First-principles data

1. Sr2GaTaO6 in I4/m, Sr vacancy: r²SCAN with HSE06 band edges (remark: further charges may be stable) ZPL energy for electron capture by the -1 charge state 4.86 eV, lattice reorganization energy λ (e⁻ capture, initial q = -1) 1.29 eV, ⟨ħω⟩ (e⁻ capture, initial q = -1) 52 meV, lower-bound Huang-Rhys factor for capture of an electron by the defect with charge -1 24.6, classical barrier for nonradiative electron capture in the -1 charge state 2.47 eV, emission peak energy for radiative electron capture in charge state -1 3.57 eV
2. Ba2BiSbO6 in C2/m, Sn on Bi's site: r²SCAN with HSE06 band edges no-phonon line energy for hole trapping by the defect in charge state -1 1.98 eV, lattice reorganization energy λ (h⁺ capture, initial q = -1) 0.78 eV, mean phonon energy E<sub>ph</sub> for capture of a hole by the -1 charge state 56 meV, S (Huang–Rhys, lower bound) for h⁺ capture at q = -1 14.0, classical activation energy for non-radiative capture of a hole by the defect with charge -1 0.46 eV, emission maximum assuming radiative hole capture by a center of charge -1 1.20 eV
3. Al<sub>7</sub>GaN<sub>8</sub> in Cm, no. 8, N-on-Ga antisite defect: r²SCAN with HSE06 band edges no-phonon line energy for hole trapping by the defect in charge state -1 2.86 eV, lattice reorganization energy λ (h⁺ capture, initial q = -1) 1.03 eV, mean phonon energy E<sub>ph</sub> for capture of a hole by the -1 charge state 58 meV, S (Huang–Rhys, lower bound) for h⁺ capture at q = -1 17.6, classical activation energy for non-radiative capture of a hole by the defect with charge -1 0.81 eV, emission maximum assuming radiative hole capture by a center of charge -1 1.83 eV
4. NbCuS<sub>3</sub> in Pnma, no. 62, native Nb interstitial: r²SCAN with HSE06 band edges (remark: further charges may be stable) no-phonon line energy for hole trapping by the defect in charge state +3 0.52 eV, lattice reorganization energy λ (h⁺ capture, initial q = +3) 0.27 eV
5. C<sub>13</sub>H<sub>8</sub>AgF<sub>3</sub>N<sub>2</sub>O<sub>3</sub>S<sub>2</sub> in P-1, no. 2, F monovacancy, Wyck. 2i, x/a = 0.33, y/b = 0.92, z/c = 0.91: r²SCAN+rVV10 with HSE06 band edges no-phonon line energy for hole trapping by the defect in charge state -1 2.93 eV, lattice reorganization energy λ (h⁺ capture, initial q = -1) 1.30 eV, mean phonon energy E<sub>ph</sub> for capture of a hole by the -1 charge state 81 meV, classical activation energy for non-radiative capture of a hole by the defect with charge -1 0.51 eV, emission maximum assuming radiative hole capture by a center of charge -1 1.63 eV, FWHM at 300 K of the luminescence from hole capture by a centre of charge -1 0.80 eV
6. gamma-WO<sub>3</sub>, interstitial Cu: HSE06 hybrid DFT no-phonon line energy for hole trapping by the defect in charge state +1 2.45 eV, lattice reorganization energy λ (h⁺ capture, initial q = +1) 0.98 eV, emission maximum assuming radiative hole capture by a center of charge +1 1.47 eV, FWHM at 300 K of the luminescence from hole capture by a centre of charge +1 0.64 eV
7. BaSbO<sub>4</sub>B in Pnma, no. 62, La substituting for Ba: r²SCAN with HSE06 band edges no-phonon line energy for hole trapping by the defect in charge state -1 3.45 eV, lattice reorganization energy λ (h⁺ capture, initial q = -1) 0.95 eV, mean phonon energy E<sub>ph</sub> for capture of a hole by the -1 charge state 49 meV, S (Huang–Rhys, lower bound) for h⁺ capture at q = -1 19.5, classical activation energy for non-radiative capture of a hole by the defect with charge -1 1.63 eV, emission maximum assuming radiative hole capture by a center of charge -1 2.49 eV
8. Zr<sub>2</sub>SeS<sub>3</sub> in C2/m, no. 12, Nb substituting for Zr, Wyck. 4i, x/a = 0.25, y/b = 0, z/c = 0.12: r²SCAN+rVV10 with HSE06 band edges no-phonon line energy for hole trapping by the defect in charge state 0 0.92 eV, lattice reorganization energy λ (h⁺ capture, initial q = 0) 0.28 eV, mean phonon energy E<sub>ph</sub> for capture of a hole by the 0 charge state 29 meV, S (Huang–Rhys, lower bound) for h⁺ capture at q = 0 9.5, classical activation energy for non-radiative capture of a hole by the defect with charge 0 0.38 eV, emission maximum assuming radiative hole capture by a center of charge 0 0.64 eV
9. zinc-blende BeSe in F-43m, V on Be's site: r²SCAN with HSE06 band edges ZPL energy for electron capture by the +1 charge state 1.80 eV, lattice reorganization energy λ (e⁻ capture, initial q = +1) 0.33 eV, ⟨ħω⟩ (e⁻ capture, initial q = +1) 47 meV, lower-bound Huang-Rhys factor for capture of an electron by the defect with charge +1 7.1, classical barrier for nonradiative electron capture in the +1 charge state 1.63 eV, emission peak energy for radiative electron capture in charge state +1 1.47 eV
10. Ge<sub>2</sub>ON<sub>2</sub> in Cmc2<sub>1</sub>, no. 36, N-on-O antisite defect: r²SCAN with HSE06 band edges ZPL energy for electron capture by the 0 charge state 2.27 eV, lattice reorganization energy λ (e⁻ capture, initial q = 0) 1.02 eV, ⟨ħω⟩ (e⁻ capture, initial q = 0) 58 meV, lower-bound Huang-Rhys factor for capture of an electron by the defect with charge 0 17.6, classical barrier for nonradiative electron capture in the 0 charge state 0.38 eV, emission peak energy for radiative electron capture in charge state 0 1.25 eV
11. HfSe<sub>3</sub> in P2<sub>1</sub>/m, no. 11, N substituting for Se, Wyck. 2e, frac. coords [0.61, 0.25, 0.83]: r²SCAN+rVV10 with HSE06 band edges ZPL energy for electron capture by the 0 charge state 0.56 eV, lattice reorganization energy λ (e⁻ capture, initial q = 0) 0.38 eV, ⟨ħω⟩ (e⁻ capture, initial q = 0) 36 meV, lower-bound Huang-Rhys factor for capture of an electron by the defect with charge 0 10.7, classical barrier for nonradiative electron capture in the 0 charge state 0.02 eV
12. F4 Mo1 O2 Rb2 in Ama2, orthorhombic, F interstitial (F_{i}): r²SCAN with HSE06 band edges no-phonon line energy for hole trapping by the defect in charge state -1 2.78 eV, lattice reorganization energy λ (h⁺ capture, initial q = -1) 1.72 eV, mean phonon energy E<sub>ph</sub> for capture of a hole by the -1 charge state 32 meV, S (Huang–Rhys, lower bound) for h⁺ capture at q = -1 53.7, classical activation energy for non-radiative capture of a hole by the defect with charge -1 0.16 eV, emission maximum assuming radiative hole capture by a center of charge -1 1.06 eV
13. Ga<sub>2</sub>GeO<sub>5</sub> in Cmcm, no. 63, Ge monovacancy: r²SCAN with HSE06 band edges no-phonon line energy for hole trapping by the defect in charge state -2 2.78 eV, lattice reorganization energy λ (h⁺ capture, initial q = -2) 1.53 eV, mean phonon energy E<sub>ph</sub> for capture of a hole by the -2 charge state 42 meV, S (Huang–Rhys, lower bound) for h⁺ capture at q = -2 35.9, classical activation energy for non-radiative capture of a hole by the defect with charge -2 0.26 eV, emission maximum assuming radiative hole capture by a center of charge -2 1.25 eV
14. AlK<sub>3</sub>As<sub>2</sub> in P-1, no. 2, Al monovacancy, Wyck. 2i, x/a = 0.43, y/b = 0.28, z/c = 0.08: r²SCAN+rVV10 with HSE06 band edges (remark: further charges may be stable) no-phonon line energy for hole trapping by the defect in charge state 0 0.74 eV, classical activation energy for non-radiative capture of a hole by the defect with charge 0 0.00 eV
15. 4H-SiC in P63mc, Mg on Si's site, site 2a at 0 0 0: HSE06 hybrid DFT ZPL energy for electron capture by the -1 charge state 1.95 eV, lattice reorganization energy λ (e⁻ capture, initial q = -1) 0.30 eV, ⟨ħω⟩ (e⁻ capture, initial q = -1) 86 meV, lower-bound Huang-Rhys factor for capture of an electron by the defect with charge -1 3.4, classical barrier for nonradiative electron capture in the -1 charge state 2.31 eV, emission peak energy for radiative electron capture in charge state -1 1.65 eV
16. Ba<sub>2</sub>HoB<sub>2</sub>O<sub>6</sub>Cl in P2<sub>1</sub>/m, no. 11, Cl monovacancy: r²SCAN with HSE06 band edges no-phonon line energy for hole trapping by the defect in charge state 0 4.07 eV, lattice reorganization energy λ (h⁺ capture, initial q = 0) 0.96 eV, mean phonon energy E<sub>ph</sub> for capture of a hole by the 0 charge state 35 meV, S (Huang–Rhys, lower bound) for h⁺ capture at q = 0 27.5, classical activation energy for non-radiative capture of a hole by the defect with charge 0 2.54 eV, emission maximum assuming radiative hole capture by a center of charge 0 3.12 eV
17. BaP<sub>8</sub> in P-1, no. 2, C substituting for P, Wyck. 2i, x/a = 0.1, y/b = 0.73, z/c = 0.96: r²SCAN with HSE06 band edges ZPL energy for electron capture by the 0 charge state 0.88 eV, lattice reorganization energy λ (e⁻ capture, initial q = 0) 0.22 eV, ⟨ħω⟩ (e⁻ capture, initial q = 0) 42 meV, lower-bound Huang-Rhys factor for capture of an electron by the defect with charge 0 5.2, classical barrier for nonradiative electron capture in the 0 charge state 0.52 eV, emission peak energy for radiative electron capture in charge state 0 0.67 eV
18. Ti<sub>3</sub>Bi<sub>6</sub>TeO<sub>18</sub> in P1, no. 1, Sn substituting for Bi, Wyckoff site 1a, x = 0, y = 0, z = 0: r²SCAN with HSE06 band edges no-phonon line energy for hole trapping by the defect in charge state -1 1.92 eV, lattice reorganization energy λ (h⁺ capture, initial q = -1) 0.95 eV, mean phonon energy E<sub>ph</sub> for capture of a hole by the -1 charge state 43 meV, S (Huang–Rhys, lower bound) for h⁺ capture at q = -1 22.4, classical activation energy for non-radiative capture of a hole by the defect with charge -1 0.24 eV, emission maximum assuming radiative hole capture by a center of charge -1 0.97 eV
19. antifluorite Na<sub>2</sub>Se, Na monovacancy: r²SCAN+rVV10 with HSE06 band edges (remark: further charges may be stable) ZPL energy for electron capture by the 0 charge state 1.91 eV, lattice reorganization energy λ (e⁻ capture, initial q = 0) 0.54 eV, ⟨ħω⟩ (e⁻ capture, initial q = 0) 23 meV, lower-bound Huang-Rhys factor for capture of an electron by the defect with charge 0 23.2, classical barrier for nonradiative electron capture in the 0 charge state 0.86 eV, emission peak energy for radiative electron capture in charge state 0 1.37 eV
20. CuAu-type GaInAs<sub>2</sub>, O substituting for As: r²SCAN+rVV10 with HSE06 band edges no-phonon line energy for hole trapping by the defect in charge state -1 0.40 eV, lattice reorganization energy λ (h⁺ capture, initial q = -1) 0.33 eV, mean phonon energy E<sub>ph</sub> for capture of a hole by the -1 charge state 18 meV, S (Huang–Rhys, lower bound) for h⁺ capture at q = -1 18.2, classical activation energy for non-radiative capture of a hole by the defect with charge -1 0.00 eV
21. Al<sub>3</sub>GaN<sub>4</sub> in Pm, no. 6, N-on-Al antisite defect, 1b (1.0, 0.5, 0.5): r²SCAN with HSE06 band edges ZPL energy for electron capture by the +1 charge state 2.70 eV, lattice reorganization energy λ (e⁻ capture, initial q = +1) 0.90 eV, ⟨ħω⟩ (e⁻ capture, initial q = +1) 59 meV, lower-bound Huang-Rhys factor for capture of an electron by the defect with charge +1 15.4, classical barrier for nonradiative electron capture in the +1 charge state 0.89 eV, emission peak energy for radiative electron capture in charge state +1 1.79 eV
22. TmLaO<sub>3</sub> in Pnma, no. 62, Mg substituting for Tm: r²SCAN with HSE06 band edges ZPL energy for electron capture by the 0 charge state 5.60 eV, lattice reorganization energy λ (e⁻ capture, initial q = 0) 1.10 eV, ⟨ħω⟩ (e⁻ capture, initial q = 0) 45 meV, lower-bound Huang-Rhys factor for capture of an electron by the defect with charge 0 24.6, classical barrier for nonradiative electron capture in the 0 charge state 4.62 eV, emission peak energy for radiative electron capture in charge state 0 4.51 eV
23. Zn<sub>4</sub>SeS<sub>3</sub> in R3m, no. 160, native S interstitial: r²SCAN with HSE06 band edges ZPL energy for electron capture by the +1 charge state 2.53 eV, lattice reorganization energy λ (e⁻ capture, initial q = +1) 0.34 eV, ⟨ħω⟩ (e⁻ capture, initial q = +1) 33 meV, lower-bound Huang-Rhys factor for capture of an electron by the defect with charge +1 10.4, classical barrier for nonradiative electron capture in the +1 charge state 3.48 eV, emission peak energy for radiative electron capture in charge state +1 2.19 eV
24. Rb<sub>2</sub>SbB<sub>3</sub>O<sub>8</sub> in P2<sub>1</sub>/c, no. 14, F substituting for O, Wyck. 4e, frac. coords [0.05, 0.65, 0.71]: r²SCAN with HSE06 band edges no-phonon line energy for hole trapping by the defect in charge state -1 3.32 eV, lattice reorganization energy λ (h⁺ capture, initial q = -1) 1.48 eV, mean phonon energy E<sub>ph</sub> for capture of a hole by the -1 charge state 68 meV, classical activation energy for non-radiative capture of a hole by the defect with charge -1 0.57 eV, emission maximum assuming radiative hole capture by a center of charge -1 1.83 eV, FWHM at 300 K of the luminescence from hole capture by a centre of charge -1 0.80 eV
25. HfCa<sub>2</sub>O<sub>4</sub> in Pbam, no. 55, Li substituting for Ca: r²SCAN with HSE06 band edges ZPL energy for electron capture by the 0 charge state 4.50 eV, lattice reorganization energy λ (e⁻ capture, initial q = 0) 1.22 eV, ⟨ħω⟩ (e⁻ capture, initial q = 0) 49 meV, lower-bound Huang-Rhys factor for capture of an electron by the defect with charge 0 25.0, classical barrier for nonradiative electron capture in the 0 charge state 2.19 eV, emission peak energy for radiative electron capture in charge state 0 3.27 eV
26. GaLiK<sub>2</sub>F<sub>6</sub> in Fm-3m, no. 225, Li-on-Ga antisite defect: r²SCAN with HSE06 band edges (remark: further charges may be stable) ZPL energy for electron capture by the -1 charge state 4.78 eV, lattice reorganization energy λ (e⁻ capture, initial q = -1) 2.78 eV, ⟨ħω⟩ (e⁻ capture, initial q = -1) 51 meV, lower-bound Huang-Rhys factor for capture of an electron by the defect with charge -1 54.3, classical barrier for nonradiative electron capture in the -1 charge state 0.36 eV, emission peak energy for radiative electron capture in charge state -1 2.00 eV
27. CuYOSe in P4/nmm, no. 129, Mg substituting for Cu: r²SCAN with HSE06 band edges (remark: further charges may be stable) no-phonon line energy for hole trapping by the defect in charge state -1 2.15 eV, lattice reorganization energy λ (h⁺ capture, initial q = -1) 0.50 eV, mean phonon energy E<sub>ph</sub> for capture of a hole by the -1 charge state 25 meV, S (Huang–Rhys, lower bound) for h⁺ capture at q = -1 20.3, classical activation energy for non-radiative capture of a hole by the defect with charge -1 1.36 eV, emission maximum assuming radiative hole capture by a center of charge -1 1.65 eV
28. orthorhombic ScLaO<sub>3</sub>, Sc-on-La antisite defect: r²SCAN with HSE06 band edges ZPL energy for electron capture by the +1 charge state 5.18 eV, lattice reorganization energy λ (e⁻ capture, initial q = +1) 1.24 eV, ⟨ħω⟩ (e⁻ capture, initial q = +1) 47 meV, lower-bound Huang-Rhys factor for capture of an electron by the defect with charge +1 26.7, classical barrier for nonradiative electron capture in the +1 charge state 3.11 eV, emission peak energy for radiative electron capture in charge state +1 3.93 eV
29. CaGeO<sub>3</sub> perovskite in Pnma, no. 62, native Ge interstitial: r²SCAN with HSE06 band edges (remark: further charges may be stable) no-phonon line energy for hole trapping by the defect in charge state +2 2.18 eV, lattice reorganization energy λ (h⁺ capture, initial q = +2) 1.23 eV, mean phonon energy E<sub>ph</sub> for capture of a hole by the +2 charge state 62 meV, S (Huang–Rhys, lower bound) for h⁺ capture at q = +2 19.9, emission maximum assuming radiative hole capture by a center of charge +2 0.96 eV
30. Ga<sub>2</sub>Ag<sub>2</sub>SeS<sub>3</sub> in C2, no. 5, interstitial H: r²SCAN with HSE06 band edges no-phonon line energy for hole trapping by the defect in charge state -1 1.28 eV, lattice reorganization energy λ (h⁺ capture, initial q = -1) 0.64 eV, mean phonon energy E<sub>ph</sub> for capture of a hole by the -1 charge state 69 meV, classical activation energy for non-radiative capture of a hole by the defect with charge -1 0.16 eV, emission maximum assuming radiative hole capture by a center of charge -1 0.64 eV, FWHM at 300 K of the luminescence from hole capture by a centre of charge -1 0.53 eV
31. SrGeTeO6 in P312, Ge on Te's site: r²SCAN with HSE06 band edges (remark: further charges may be stable) ZPL energy for electron capture by the -1 charge state 2.19 eV, lattice reorganization energy λ (e⁻ capture, initial q = -1) 1.28 eV, ⟨ħω⟩ (e⁻ capture, initial q = -1) 54 meV, lower-bound Huang-Rhys factor for capture of an electron by the defect with charge -1 23.6, classical barrier for nonradiative electron capture in the -1 charge state 0.16 eV, emission peak energy for radiative electron capture in charge state -1 0.91 eV
32. double perovskite SmSr<sub>2</sub>SbO<sub>6</sub>, F substituting for O, Wyck. 4e, frac. coords [0.18, 0.03, 0.27]: r²SCAN with HSE06 band edges no-phonon line energy for hole trapping by the defect in charge state -1 3.87 eV, lattice reorganization energy λ (h⁺ capture, initial q = -1) 1.40 eV, mean phonon energy E<sub>ph</sub> for capture of a hole by the -1 charge state 58 meV, S (Huang–Rhys, lower bound) for h⁺ capture at q = -1 24.3, classical activation energy for non-radiative capture of a hole by the defect with charge -1 1.09 eV, emission maximum assuming radiative hole capture by a center of charge -1 2.47 eV